Simulation summary

DFT-LDA run on Fe15Si [Pm-3m], neutral Fe vacancy (site 2 of 4), 32-atom cell finished: mean density of states in a window of roughly ±0.4 eV centred on EF = 1.136 states/eV per atom, spin polarization near EF = 7.46 %, total spin magnetic moment of the cell = 62.53 Bohr magnetons, maximum atom-resolved spin moment = 2.362 Bohr magnetons
rev-vdW-DF2 run on Nb3TaAsSb3 [Pmm2] (remark: doubtful: it includes the strain energy of another functional's geometry) finished: formation energy per atom = -0.1 eV per atom
r²SCAN run on SnAu6Pd12 [R-3] finished: per-atom electron population of the occupied Pd(4d) states = 9.4, centre of gravity of the occupied Pd 4d states with respect to the Fermi energy = -2.24 eV, per-atom electron population of the occupied Au(5d) states = 9.7, centre of gravity of the occupied Au 5d states with respect to the Fermi energy = -4.01 eV, per-atom electron population of the occupied Sn(5s) states = 1.3, centre of gravity of the occupied Sn 5s states with respect to the Fermi energy = -8.28 eV
r²SCAN+rVV10 run on P-4m2 AlGaAs2(001) [zincblende (100)] on I-42d ZnSnP2(100), fit 2 finished: closest approach of atoms across the junction = 2.36 angstrom
r²SCAN run on titanium iodate (Ti(IO3)4) [P-1] finished: single-crystal elastic constant C24 = 0.4 GPa, single-crystal elastic constant C25 = 7.2 GPa, single-crystal elastic constant C26 = 3.5 GPa, single-crystal elastic constant C34 = 12.6 GPa, single-crystal elastic constant C35 = 4.6 GPa, single-crystal elastic constant C36 = 0.6 GPa
r²SCAN run on AuVNb6 [Cmmm] finished: per-atom electron population of the occupied Nb(4d) states = 4.3, centre of gravity of the occupied Nb 4d states with respect to the Fermi energy = -1.83 eV, per-atom electron population of the occupied V(3d) states = 3.9, centre of gravity of the occupied V 3d states with respect to the Fermi energy = -1.22 eV, per-atom electron population of the occupied Au(5d) states = 9.4, centre of gravity of the occupied Au 5d states with respect to the Fermi energy = -5.62 eV
r²SCAN run on IrRh2La4 [Fdd2], 193Ir Mössbauer spectrum finished: iridium isomer shift referenced to metallic iridium = 2.83 mm/s
HSE run on PaYO4 [I41/amd] finished: calculated smallest direct gap = 4.70 eV, calculated E_gap with SO coupling = 4.47 eV